* Sr2MnIr3Ge4 (P-4m2): r2SCAN meta-GGA density of states at the Fermi level 0.56 per eV per atom
* Hf2ZnAl5 (Pbam): r2SCAN meta-GGA bulk resistivity times mean free path along the axis where the product is largest 15.4 ×10⁻¹⁶ Ω m²
* Co2PdPt (Cmmm): r2SCAN meta-GGA saturation magnetic polarisation J_s 1.07 T, Fermi-level spin polarization -56 %
* CeCoIn5 (P4/mmm): r2SCAN meta-GGA Ce-5d N(E_F) per eV per Ce atom 0.33, Ce-4f N(E_F) per eV per Ce atom 0.85, Co-3d N(E_F) per eV per Co atom 0.77, In-5s N(E_F) per eV per In atom 0.045, In-5p N(E_F) per eV per In atom 0.20